{"compound": "LaAu₄", "space_group": "I4/mmm", "method": "HSE12", "volume of the unit cell (10 atoms) [Å³]": 218.2}
{"compound": "SrCu₂GeS₄", "space_group": "P3₂21", "method": "hybrid DFT (HSE06)", "unit cell volume [Å³]": 504.0, "number of formula units Z": 3, "volume per atom [Å³]": 21.00}
{"compound": "MgNb₂Ni₃Sn₃", "space_group": "I-4m2", "method": "DFT (r2SCAN)", "volume of the conventional unit cell (18 atoms) [Å³]": 323.8}
{"compound": "Ni₂Sc₂O₅", "space_group": "Pbam", "method": "r2SCAN+U", "cell volume (Z = 4) [Å³]": 369.0, "volume per atom [Å³]": 10.25}
{"compound": "Ba₂SrZr₃O₉", "space_group": "Pmm2", "method": "rigid-ion Morse (force field)", "remark": "doubtful", "cell volume V [Å³]": 219.7, "number of formula units Z": 1}
{"compound": "B₅N₄P", "space_group": "I-4m2", "method": "DFT (PBEsol)", "cell volume (20 atoms) [Å³]": 137.2}
{"compound": "tungsten mononitride (WN)", "space_group": "P6₃mc", "method": "DFT (PBEsol)", "unit cell volume [Å³]": 159.3, "number of atoms in the cell": 16, "volume per atom [Å³]": 9.958}
{"compound": "HgZn5Se2Te4", "space_group": "P3m1", "method": "DFT (r2SCAN)", "unit cell volume (Z = 1) [Å³]": 332.7}